First-principles data

r2SCAN predicts that Ir2 Mg1 Ni1 [C2/m] has a unscreened plasma energy of free electrons of 4.95 eV, a least unscreened plasma energy over polarisations of 3.01 eV, a lowest plasmon of 15.08 eV, a plasmonic quality −ε1/ε2 at 633 nm of 0.39, a sunlight absorbed by an opaque piece of 34 % and a daylight through a 10 nm film of 21 %.
r2SCAN+rVV10 gives Al1 As5 Ga1 In3 [R3m] (remark: doubtful: the gap is so narrow that the bands may be inverted) a mean electron mass of 0.03 m_e.
r2SCAN gives Ir1 Ru2 [Pnma] a states at Fermi level with spin-orbit coupling of 0.76 per eV per atom and a cohesive energy with spin-orbit coupling of 6.26 eV/atom.
r2SCAN predicts that In4 Mg1 Sn5 [P4/mmm] has a bulk modulus of 47 GPa.
r2SCAN predicts that Bi2 Fe1 Hf3 Sc3 [P-62m] has a resistivity times mean free path along worst axis of 85.7 ×10⁻¹⁶ Ω m² and a spin polarisation of current of 63 %.
HSE06 predicts that Fe1 Mn3 P4 [Pm] has a computed band gap of 0.00 eV.
r2SCAN predicts that Zn3MoN4 [Pmn21] has a shear modulus of 64.2 GPa, a Young's modulus of 170 GPa, a Poisson ratio of 0.32, a density of 5.97 g/cm³, a hydrostatic bulk modulus of 160 GPa and a universal anisotropy index of 0.09.
LDA predicts that Al3 Ir1 [P63/mmc] has a density of 7.59 g/cm³, an energy above competing phases of 13 meV/atom and a states at Fermi level of 0.25 per eV per atom.